Calculated properties

Q: What does MACE-MPA-0 (machine-learned potential) give for Lu4SiGe3S4 (I-42m)?
A: The unit cell volume is 459.6 Å³ and the number of formula units Z is 2.